| formula | symmetry | method | result |
|---|---|---|---|
| SrCoO6Br | P312 | PBEsol+U | unit-cell volume (9 atoms) 113.4 Å³ |
| CsLiSiF6 | P3m1, No. 156 | r2SCAN0 | unit-cell volume 164.4 Å³; number of formula units Z 1; volume per atom 18.27 Å³ |
| AgInBi | Immm, No. 71 | DFT-r2SCAN | unit-cell volume 300.1 Å³; number of atoms in the cell 12 |
| La4Al2N3 | P-3m1 | DFT-PBEsol | unit-cell volume 187.0 Å³; number of formula units Z 1; volume per atom 20.78 Å³ |
| Lu2FeS4 | Fd-3m, No. 227 | DFT-r2SCAN | unit-cell volume 1259 Å³; number of formula units Z 8 |
| CaBeH4 | I4_1/a, No. 88 | PBE0 | unit-cell volume (Z = 4) 224.6 Å³; volume per atom 9.360 Å³ |
| KMnO2 | P-4m2, No. 115 | DFT-r2SCAN | unit-cell volume (Z = 8) 577.3 Å³ |
| CaGeO | P4/nmm, No. 129 | DFT (LDA) | unit-cell volume 93.86 Å³; number of atoms in the cell 6 |
| HfZr2O6 | P-31m, No. 162 | DFT-PBEsol | unit-cell volume (Z = 1) 111.5 Å³ |
| MgCdO2 | P4/mmm | DFT-PBE | unit-cell volume (4 atoms) 48.10 Å³ |
| CaLa3 | P-6m2, No. 187 | DFT-r2SCAN | unit-cell volume (4 atoms) 156.3 Å³; volume per atom 39.08 Å³ |
| Ca2Ni7P4 | Pmn2_1, No. 31 | DFT-r2SCAN | unit-cell volume (Z = 2) 343.7 Å³ |
| chalcostibite copper antimony disulphide | - | DFT-r2SCAN | unit-cell volume (Z = 4) 335.8 Å³; volume per atom 20.99 Å³ |
| La6Al14Sn18Ge2Sb19 | P-3m1 | DFT-PBEsol | unit-cell volume (Z = 1) 1846 Å³ |
| HfPdGe2 | P4/mmm, No. 123 | DFT-PBEsol | unit-cell volume (Z = 1) 65.26 Å³; volume per atom 16.32 Å³ |
| InCl | Cmcm | DFT (LDA) | unit-cell volume 209.3 Å³; number of atoms in the cell 8; volume per atom 26.16 Å³ |
| silver disilicate | P2/c, No. 13 | DFT-r2SCAN | unit-cell volume 403.1 Å³; number of formula units Z 2 |
| HfTeH2 | R3m, No. 160 | rev-vdW-DF2 | unit-cell volume (hexagonal axes) 164.6 Å³; number of atoms in the cell 12 |
| SrMgSi2O6 | C2/c, No. 15 | DFT-r2SCAN | unit-cell volume (Z = 4) 540.4 Å³ |
| PbSi4C4Sn | Cm | DFT-PBEsol | unit-cell volume 272.2 Å³; number of atoms in the cell 20 |
| Gd4Se3S4 | C2/m, No. 12 | r2SCAN+rVV10 | unit-cell volume (Z = 2) 573.1 Å³; volume per atom 26.05 Å³ |
| CsRbSr2As2 | P4mm, No. 99 | vdW-DF3-opt1 | unit-cell volume 229.7 Å³; number of formula units Z 1 |
| TaCo2Ag | Fm-3m, No. 225 | DFT-PBE | unit-cell volume (16 atoms) 220.3 Å³ |
| Li7AgAuN3 | R3m, No. 160 | PET-MAD-S 1.6 (machine-learned potential) | unit-cell volume (hexagonal axes) 416.4 Å³; number of atoms in the cell 36 |